First-principles data

Co2PtN (Cmcm) by DFT (r2SCAN) -> maximum local magnetic moment 1.38 Bohr magnetons, μ_0M 0.00 T, abs(P(E_F)) 0.00 %, FM stabilisation energy against the most favourable competing order -63 meV per magnetic atom
orthorhombic NiCa₄O₅ (Pmmn, no. 59) by r2SCAN+U (remark: the magnetic order is undecided) -> maximum local magnetic moment 1.70 Bohr magnetons, μ_0M 0.00 T, FM stabilisation energy against the most favourable competing order -4 meV per magnetic atom
tetragonal Cr₂Si (I4/mmm, no. 139) by DFT (r2SCAN) -> maximum local magnetic moment 1.39 Bohr magnetons, μ_0M 0.00 T, abs(P(E_F)) 0.00 %, FM stabilisation energy against the most favourable competing order -24 meV per magnetic atom
orthorhombic FeMn₃S₄ (Pmn2₁, no. 31) by DFT (r2SCAN) -> maximum local magnetic moment 4.12 Bohr magnetons, μ_0M 0.07 T, FM stabilisation energy against the most favourable competing order -197 meV per magnetic atom
tetragonal In₅CoCa (P4/mmm, no. 123) by DFT (r2SCAN) -> maximum local magnetic moment 1.05 Bohr magnetons, μ_0M 0.00 T, abs(P(E_F)) 0.00 %, FM stabilisation energy against the most favourable competing order -28 meV per magnetic atom
monoclinic ordered Cs₀.₅Rb₀.₅Cu₂F₆ (P2₁, no. 4) by r2SCAN+rVV10 -> maximum local magnetic moment 1.03 Bohr magnetons, μ_0M 0.00 T, FM stabilisation energy against the most favourable competing order -36 meV per magnetic atom
cubic Mn₂CuS₄ (Fd-3m, no. 227) by DFT (r2SCAN) -> maximum local magnetic moment 3.54 Bohr magnetons, μ_0M 0.67 T, abs(P(E_F)) 100 %, FM stabilisation energy against the most favourable competing order 30 meV per magnetic atom
orthorhombic V₂NbO₆ (Cmcm, no. 63) by r2SCAN+U (remark: the magnetic order is undecided) -> maximum local magnetic moment 1.19 Bohr magnetons, μ_0M 0.00 T, FM stabilisation energy against the most favourable competing order -1 meV per magnetic atom
orthorhombic VLi₂OF₄ (Cmcm, no. 63) by r2SCAN+U (remark: the magnetic order is undecided) -> maximum local magnetic moment 0.80 Bohr magnetons, μ_0M 0.13 T, FM stabilisation energy against the most favourable competing order 0.0 meV per magnetic atom
monoclinic Rh₅Co₃ (C2/m, no. 12) by DFT-PBEsol (remark: the magnetic order is undecided) -> maximum local magnetic moment 1.91 Bohr magnetons, μ_0M 0.00 T, abs(P(E_F)) 0.00 %, FM stabilisation energy against the most favourable competing order -2 meV per magnetic atom
monoclinic ScFe₂SbS₅ (P2₁, no. 4) by r2SCAN+rVV10 -> maximum local magnetic moment 3.40 Bohr magnetons, μ_0M 0.00 T, FM stabilisation energy against the most favourable competing order -116 meV per magnetic atom
monoclinic Ti₃CsO₆ (C2/m, no. 12) by DFT (r2SCAN) (remark: the magnetic order is undecided) -> maximum local magnetic moment 0.27 Bohr magnetons, μ_0M 0.08 T, abs(P(E_F)) 100 %, FM stabilisation energy against the most favourable competing order 0.0 meV per magnetic atom